Computed values

monoclinic LiPb2SbTe4 (C2/m) by r2SCAN+rVV10 -> cell volume (Z = 2) 497.6 Å³, volume per atom 31.10 Å³
monoclinic SrGdMo2O6 (strontium gadolinium molybdenum oxide) (P21) by r2SCAN+U -> cell volume 255.8 Å³, number of formula units Z 2
Y5NiSe4 (I4/m) by WC -> cell volume 456.2 Å³, number of formula units Z 2
rhombohedral ScAl3O6 (scandium aluminum oxide) (R3) by MACE-MPA-0+D3(BJ) (machine-learned potential) -> cell volume (hexagonal axes) 277.7 Å³, number of atoms in the cell 30